{"formula": "Bi2Si3O9", "sg": "P6_3/m", "xc": "r2SCAN", "hole self-trapping energy [eV]": 0.31, "depth of the self-trapped hole's level [eV]": 1.59}
{"formula": "perovskite KMgF3", "xc": "r2SCAN", "hole self-trapping energy [eV]": 1.34, "depth of the self-trapped hole's level [eV]": 4.05, "hole hopping barrier [eV]": 0.08}
{"formula": "Mg7O6(OH)2", "sg": "P-3m1", "xc": "r²SCAN+rVV10", "hole self-trapping energy [eV]": 0.57, "depth of the self-trapped hole's level [eV]": 1.51}
{"formula": "CaYAlO4", "sg": "I4mm", "xc": "r2SCAN", "hole self-trapping energy [eV]": 0.39, "depth of the self-trapped hole's level [eV]": 1.84}
{"formula": "LaAgO2", "sg": "R-3m", "xc": "r2SCAN", "hole self-trapping energy [eV]": 0.35, "depth of the self-trapped hole's level [eV]": 1.03}
{"formula": "nordenskiöldine (CaSn(BO3)2)", "xc": "r2SCAN", "hole self-trapping energy [eV]": 0.75, "depth of the self-trapped hole's level [eV]": 2.01}
{"formula": "SrCl2", "sg": "P-42_1m", "xc": "r²SCAN+rVV10", "hole self-trapping energy [eV]": 1.17, "depth of the self-trapped hole's level [eV]": 2.88}
{"formula": "CsKMg2Cl6", "sg": "P-6m2", "xc": "r²SCAN+rVV10", "hole self-trapping energy [eV]": 1.05, "depth of the self-trapped hole's level [eV]": 3.00}
{"formula": "H2Si2O3", "sg": "P321", "xc": "r²SCAN+rVV10", "hole self-trapping energy [eV]": 1.02, "depth of the self-trapped hole's level [eV]": 3.45}
{"formula": "Rb4ICl3", "sg": "Im-3m", "xc": "r²SCAN+rVV10", "hole self-trapping energy [eV]": 0.81, "depth of the self-trapped hole's level [eV]": 2.44}
{"formula": "Li2SiF6", "sg": "P4_2/mnm", "xc": "r2SCAN", "hole self-trapping energy [eV]": 1.79, "depth of the self-trapped hole's level [eV]": 4.71}
{"formula": "Ca2CdF6", "sg": "Immm", "xc": "r2SCAN", "hole self-trapping energy [eV]": 1.41, "depth of the self-trapped hole's level [eV]": 3.99}